First-principles data

Compound & Space group & Method & Remark & Result \\
\hline
monoclinic AgCuSnTe$_{3}$ & P2$_{1}$/m & r²SCAN+rVV10 & - & shear modulus μ 12 GPa; Young's modulus 33 GPa \\
hexagonal hafnium (0001) contact to trigonal hafnium disulfide (0001) & - & r²SCAN+rVV10 with HSE06 band edges & this method failed a lab check: a barrier's change between two metals on one substrate & Schottky barrier Φ$_{n}$ 0.217 eV; Schottky barrier Φ$_{p}$ 1.63 eV \\